DFT results

tetragonal Sc2CuIn in P4/mmm was studied in DFT-HSE06, where its unit cell volume equals 79.68 Å³ and its number of formula units Z equals 1.
BaAg2TiS4 in I222 was studied in r2SCAN+rVV10, where its unit cell volume equals 377.6 Å³ and its number of formula units Z equals 2.
tetragonal Nb3TiMo4 in P4/mmm was studied in DFT-PBEsol, where its unit cell volume equals 128.4 Å³ and its number of formula units Z equals 1.
Within MACE-MPA-0 (machine-learned potential), monoclinic Ti4PdCu in P2/m is found to have a unit cell volume (Z = 1) of 93.92 Å³ and a volume per atom of 15.65 Å³.
Within DFT-PBEsol, monoclinic Fe6Co4MnNi in C2/m is found to have a unit cell volume (Z = 2) of 264.6 Å³.
Within DFT-r2SCAN, rhombohedral MoOs3Si4 in R3 is found to have a unit cell volume (hexagonal axes, Z = 3) of 324.2 Å³ and a volume per atom of 13.51 Å³.
Within DFT-r2SCAN, orthorhombic LaNiSi2 in Cmcm is found to have a unit cell volume (16 atoms) of 288.0 Å³.
VMo2 in I4/mmm was studied in rev-vdW-DF2, where its unit cell volume equals 88.25 Å³ and its number of atoms in the cell equals 6.